PBEsol gives Fe4CoGa in Cm (remark: another spin order may be lower) a total spin moment per formula unit of 10.61 μB.
r2SCAN gives Ni8Pt8B in I4/mmm a magnetic moment per formula unit of 8.26 μB.
HSE06+D3 predicts that Sc2GaAlO6 in R3m has a net moment per formula unit of 0.00 μB.
r²SCAN+U predicts that AgMnPO4 in P-1 has a total spin moment of 0.00 μB per formula unit.
PBEsol gives Ba3IrO6 in C2/m (remark: not the ground state) a net magnetic moment of 2.92 μB per formula unit.
r²SCAN+rVV10 predicts that YPoCl in Cmcm has a total magnetic moment of 0.00 μB per formula unit.
r2SCAN predicts that Sr2Cu3NbO6 in P63/mcm has a total magnetic moment of 0.00 μB/formula unit.
HSE06 predicts that Li2BaHfSi2O8 in P312 has a magnetic moment of 0.00 μB per formula unit.
r²SCAN+rVV10 gives ZrW in Pm-3m a total spin moment per formula unit of 0.00 μB.
r2SCAN predicts that CaRu2GeN in Cmcm has a total magnetic moment of 0.00 μB/formula unit.
r²SCAN+rVV10 predicts that NiTe3 in C2/m has a total magnetic moment of 0.00 μB per formula unit.
r2SCAN predicts that Mg2RuO4 in P4122 (remark: the magnetic order is undecided) has a magnetic moment per formula unit of 2.00 μB.
r2SCAN predicts that NbPt3 in Pm-3m (remark: the magnetic order is undecided) has a magnetic moment per formula unit of 0.00 μB.
r2SCAN predicts that CaGe2Bi2 in P63/mmc has a net moment per formula unit of 0.00 μB.
HISS predicts that TiN in P-6m2 (remark: another spin order may be lower) has a magnetic moment per formula unit of 0.97 μB.
r2SCAN gives Fe3Co4Al in R-3m a magnetic moment of 14.99 μB per formula unit.
PBE predicts that Ba2YBiO6 in C2/m has a net moment of 0.00 μB/formula unit.
r2SCAN predicts that Zr2O3(OH)2 in P21/c has a magnetic moment of 0.00 μB per formula unit.
PBEsol gives FePd3Au in Cmcm (remark: another spin order may be lower) a magnetic moment of 4.04 μB per formula unit.
r²SCAN+U+rVV10 predicts that Fe2HCl6 in P-1 has a magnetic moment of 1.00 μB/formula unit.
r2SCAN gives NbPt2 in Immm a net magnetic moment of 0.00 μB per formula unit.
PBE+U gives LuVB2O6 in R-3 a net moment of 2.0 μB/formula unit.
HSE06 gives CoSiO4 in I-4 a magnetic moment of 0.00 μB per formula unit.
r²SCAN+rVV10 gives Fe2TiO4 in Fd-3m (remark: other calculations of this phase find no net moment) a total magnetic moment per formula unit of 8.00 μB.